Computed values

orthorhombic CaY5Rh6 in Immm by r²SCAN => volume of the unit cell 475.9 Å³, number of atoms in the cell 24
rhombohedral CrPtS2 in R-3m by r²SCAN (remark: doubtful: it relaxed to a cell whose proportions differ from the given one's by over 8%) => volume of the unit cell (hexagonal axes) 209.7 Å³, number of atoms in the cell 12
LiAg2Si in Fm-3m by r2SCAN+rVV10 => volume of the unit cell (Z = 4) 238.9 Å³
orthorhombic TaTi2Fe3Co3Si3 in Imm2 by r²SCAN => volume of the unit cell (24 atoms) 282.9 Å³
trigonal CaMoAsO6 in P312 by vdW-DF2 (remark: doubtful) => volume of the unit cell (9 atoms) 122.6 Å³, volume per atom 13.63 Å³
monoclinic HfTi2Te4 in C2/m by r2SCAN+rVV10 => volume of the unit cell (Z = 2) 356.4 Å³
monoclinic Cs4CuAgP2 in C2/m by r2SCAN+rVV10 => volume of the unit cell (16 atoms) 525.3 Å³
hexagonal BaSrAs2 in P-6m2 by GGA-PBEsol => volume of the unit cell 130.3 Å³, number of formula units Z 1